First-principles data

Nb4Ni (Fmmm) by DFT (PBEsol) → volume of the conventional unit cell (20 atoms) 320.1 Å³
Rb2CdI2Cl2 (I4/mmm) by r2SCAN+rVV10 → conventional cell volume 493.5 Å³, number of formula units Z 2
ordered Mg0.5Cd0.25Zn0.25O (P4/mmm) by AM05 → unit cell volume 85.92 Å³, number of atoms in the cell 8, volume per atom 10.74 Å³
IrTaO4 (P2_12_12) by r2SCAN meta-GGA → unit-cell volume (12 atoms) 132.2 Å³
Cd3SiAs2S2 (P-4m2) by r2SCAN meta-GGA → unit-cell volume 792.3 Å³, number of atoms in the cell 32, volume per atom 24.76 Å³
CsSrHf6N9 (P312) by r2SCAN meta-GGA → conventional cell volume (17 atoms) 253.3 Å³, volume per atom 14.90 Å³
La8PdTa6MoO32 (P1) by r2SCANh → unit cell volume 649.4 Å³, number of formula units Z 1
KLi2Au3P2 (R-3m) by r2SCAN meta-GGA → cell volume V (hexagonal axes) 519.4 Å³, number of formula units Z 3, volume per atom 21.64 Å³
ordered Ti0.5Hf0.5Cr2 (F-43m) by revTPSS → cell volume (24 atoms) 327.3 Å³
HfRu8Si7 (R3) by r2SCAN meta-GGA → volume of the unit cell (hexagonal axes) 650.4 Å³, number of atoms in the cell 48
La4CdZnO6S2 (I-4m2) by r2SCAN meta-GGA → unit cell volume 496.7 Å³, number of formula units Z 2
Au5Cu (P4/mmm) by MS-PBEl → conventional cell volume (Z = 1) 96.57 Å³, volume per atom 16.09 Å³